First-principles data

Sr$_{3}$PbNiO$_{6}$ (space group R$\bar{3}$c, #167), temperature: 600 K by r2SCAN+U → median mean free path of heat-carrying phonons 15 nm, median group velocity of heat-carrying phonons 2.8 km s⁻¹, median lifetime of heat-carrying phonons 4.6 ps
TmCd$_{2}$ (space group P6/mmm, #191) by r2SCAN → orbital-resolved DOS at E$_{F}$ for Tm 5d (eV⁻¹ per Tm atom) 1.26, orbital-resolved DOS at E$_{F}$ for Cd 4d (eV⁻¹ per Cd atom) 0.016
Fe$_{3}$Pt (space group Cmcm, #63) by r2SCAN → C$_{abs}$/V of a small sphere in water (400–700 nm) 16 μm²/μm³, C$_{abs}$/V of a small sphere in water (700–1350 nm) 4.6 μm²/μm³
zinc-blende GaSb (space group F-43m), Be on Ga's site next to a vacancy of Sb by HSE06 (remark: the host may rearrange around Be_Ga–v_Sb(-2)) → metastable double acceptor level (1-/2-) above E$_{v}$ 0.46 eV, metastable double acceptor level (1-/2-) below E$_{c}$ 0.30 eV
RhNbO$_{4}$ (space group C2/m, #12) by r2SCAN → average Rh Bader charge 1.48 e, average Nb Bader charge 2.80 e, average O Bader charge -1.07 e
trisodium trithioarsenite (Na$_{3}$AsS$_{3}$) (space group P2$_{1}$3, #198), Mg substituting for Na, Wyckoff site 4a, x = 0.82, y = 0.82, z = 0.82 by r2SCAN with HSE06 band edges (remark: further charges may be stable) → transition level (1+/1-) above E$_{v}$ 2.35 eV, transition level (1+/1-) below E$_{c}$ 1.08 eV
C12H14Br2N2O4Zn (space group P-1) by r2SCAN+rVV10 → number of electrons in occupied 2p states per N atom 2.4, occupied N 2p band center relative to the valence band maximum -6.71 eV, number of electrons in occupied 1s states per H atom 0.7, occupied H 1s band center relative to the valence band maximum -5.89 eV, number of electrons in occupied 3d states per Zn atom 10, occupied Zn 3d band center relative to the valence band maximum -5.14 eV
tetragonal Sn(100) on an orthorhombic Zn$_{2}$SnO$_{4}$(001) [spinel (100)] substrate by r2SCAN+rVV10 → d$_{min}$ (film–substrate) 2.17 Å, interface dipole (ID) 0.02 eV
LiCuGa2O4 (space group P-6m2) by PBEsol (remark: without LO-TO splitting) → highest-frequency Γ mode without LO–TO splitting 884 1/cm
W(110)–Ca-terminated CaTiO$_{3}$(010) interface by r2SCAN+rVV10 → separation between the metal and substrate slabs 2.21 Å
CuAgZn (space group C2/m, #12) by r2SCAN → CIE 1976 lightness 91, a* value 3, CIELAB b* 25, metric chroma C*$_{ab}$ 26
ZrNi$_{5}$ (space group Cmmm, #65) by r2SCAN → longest Zr–neighbour distance in the first coordination sphere 2.632 Å
A15 Mo3Ge (space group Pm-3n), (100) surface, ending in half a plane of Mo over Mo2Ge by r2SCAN → isotropic surface stress f (tensile positive) 2.3 N/m
CaCuP (space group P6$_{3}$/mmc, #194) by HSE06+SOC → intrinsic conductivity normalised by the relaxation time τ at 300 K 0.0015 ×10¹⁸ per Ω m s, intrinsic conductivity normalised by the relaxation time τ at 600 K 0.22 ×10¹⁸ per Ω m s, intrinsic conductivity normalised by the relaxation time τ at 900 K 1.5 ×10¹⁸ per Ω m s
SrYAl$_{6}$ (space group Pmm2, #25) by r2SCAN → C$_{44}$ 44.4 GPa, C$_{55}$ 49.6 GPa, C$_{66}$ 48.3 GPa
caesium nickel chloride (CsNiCl$_{3}$) (space group P6$_{3}$/mmc, #194), (11$\bar{2}$0) surface plane, top layer Cl, then CsNiCl by r2SCAN+U+rVV10 → occupied surface-state level above the bulk VBM 0.56 eV, isotropic surface stress f (tensile positive) -0.1 N/m
K2PtCl6-type potassium hexahydridosilicate by HSE06 → calculated minimum vertical gap between the valence and conduction bands 3.57 eV, calculated band gap with SOC 3.11 eV
BaInGa$_{2}$Ge (space group Imm2, #44) by r2SCAN → Ba-site V$_{zz}$ 2.89 ×10²¹ V/m², electric field gradient asymmetry η at the barium nucleus 0.73, abs(C$_{Q}$) for Ba 16.5 MHz, highest nuclear quadrupole resonance frequency of barium 8.95 MHz, In-site V$_{zz}$ -5.72 ×10²¹ V/m², electric field gradient asymmetry η at the indium nucleus 0.84
AlBS3 (space group Cmc21) by r2SCAN and r2SCAN+rVV10 → ε$_{∞}$ 5.54, vibrational part of the static dielectric constant 2.81, index of refraction (n) 2.35, n$_{max}$ − n$_{min}$ 0.320, sub-bandgap reflectance 0.163, electronic part of the polarisability (α$_{el}$) 12.0 Å³ per formula unit
Na$_{3}$Sc$_{3}$CrO$_{8}$ (space group R$\bar{3}$m, #166) by r2SCAN+U shifted to the HSE06 gap → n(E ⊥ c) at 589 nm 2.01, refractive index along the c axis at 589 nm 1.84
calcium monoaluminate (CaAl$_{2}$O$_{4}$) (space group P2$_{1}$/c, #14), Al self-interstitial by DD-RSH-CAM → transition level (3+/1+) above E$_{v}$ 6.31 eV, transition level (3+/1+) below E$_{c}$ 2.23 eV
YCu3O3 (space group P2/c) by r2SCAN → volume 14 A^3/atom
Sc$_{6}$TeO$_{12}$ (space group R$\bar{3}$, #148), Mg substituting for Sc by r2SCAN with HSE06 band edges (remark: further charges may be stable) → acceptor level (0/1-) above E$_{v}$ 1.18 eV, acceptor level (0/1-) below E$_{c}$ 4.22 eV
AgGaSe2O8 (space group C2/m) by PBEsol → arithmetic mean of the Voigt and Reuss shear moduli 23.65 GPa, modulus of elasticity (Hill average) 59.96 GPa, Poisson's ratio (Voigt–Reuss–Hill average) 0.268, isotropic aggregate V$_{P}$ 3.959 km s⁻¹, polycrystalline transverse sound velocity 2.230 km s⁻¹, Debye temperature from elastic constants 310.3 K
Sr$_{3}$SnS (space group Pm$\bar{3}$m, #221) by PBEsol → isotropic aggregate V$_{P}$ 4.132 km s⁻¹, polycrystalline transverse sound velocity 2.478 km s⁻¹, Debye temperature from elastic constants 249.7 K
AlCr$_{4}$Te$_{8}$ (space group F$\bar{4}$3m, #216) by HSE06 → calculated band gap 0.0 eV
TlIn5S6 (space group P21/m) by r2SCAN+rVV10 shifted to the HSE06 gap → n$_{b}$(589 nm) 2.92, refractive index at 46° from [001] at a wavelength of 589 nm 3.00, principal refractive index at 589 nm (40° from a) 3.35
wolframite-type InVO4 (space group P2/c), Si on V's site by r2SCAN with HSE06 band edges → no. of unpaired e⁻ (charge +2) 1, no. of unpaired e⁻ (charge +1) 0.00, no. of unpaired e⁻ (charge 0) 1, no. of unpaired e⁻ (charge -1) 0.00
TlCdPuBr$_{6}$ (space group P$\bar{3}$1c, #163) by r2SCAN+U → magnetic moment 0.6 Bohr magnetons per atom
BiMnSbO$_{6}$ (space group P$\bar{3}$1c, #163) by r2SCAN+U → modulus of elasticity in shear 73.3 GPa, Young's modulus 190 GPa, Poisson ratio 0.30, density 7.02 g/cm³, bulk modulus (K) 149 GPa, universal anisotropic index 0.56
Sr$_{2}$BiVO$_{6}$ (space group Cmc2$_{1}$, #36) by r2SCAN → ω$_{max}$ 875 1/cm, highest long-wavelength LO phonon frequency ω$_{LO}$ 875 1/cm, first moment of the normalized phonon density of states 318 1/cm, T$_{D}$ derived from the average phonon frequency 611 K, largest phonon band gap 223 1/cm, ZPE 59.2 meV per atom
calcium pyroniobate (Ca$_{2}$Nb$_{2}$O$_{7}$) (space group Cmc2$_{1}$, #36) by r2SCAN → static ε$_{r}$ 36; vs measured: Ca2Nb2O7 (monoclinic, P21): static permittivity = 45 (constant strain, 33 component)